DFT results

EuIn2Al2 [Imm2, no. 44]
functional: PET-OMat-S (machine-learned potential)
volume of the conventional unit cell (10 atoms): 249.9 Å³

RbPF6 [P63mc]
functional: r2SCAN
unit cell volume (16 atoms): 298.1 Å³

Zn2SSe [P-4m2, no. 115]
functional: MACE-MPA-0 (machine-learned potential)
unit-cell volume: 175.5 Å³
number of formula units Z: 2

Zr6CI12 [R-3]
functional: r²SCAN+rVV10
unit cell volume (hexagonal axes): 1852 Å³
number of formula units Z: 3

Cs2ZrBr3I3 [R3m, no. 160]
functional: PBEsol
unit cell volume (hexagonal axes, Z = 3): 1062 Å³

CaLu2O4 [Fd-3m, no. 227]
functional: r2SCAN
unit-cell volume: 837.8 Å³
number of formula units Z: 8

PrCuS2 [P21/c, no. 14]
functional: r2SCAN
unit cell volume (Z = 4): 325.0 Å³

ZnCdSeTe [P3m1, no. 156]
functional: PET-OMAD-S (machine-learned potential)
cell volume V: 337.1 Å³
number of formula units Z: 3
volume per atom: 28.09 Å³

Ni2Ga2Sn [P-3m1]
functional: LDA
unit cell volume (Z = 1): 73.31 Å³

Li2CdZnP2 [R3m, no. 160]
functional: rVV10
unit cell volume (hexagonal axes): 320.4 Å³
number of formula units Z: 3

Hf3MoN2 [Imm2, no. 44]
functional: PBE
unit cell volume: 177.4 Å³
number of atoms in the cell: 12
volume per atom: 14.79 Å³

wurtzite beryllium monosulfide [P63mc, no. 186]
functional: PET-MAD-S 1.6 (machine-learned potential)
cell volume (Z = 2): 57.88 Å³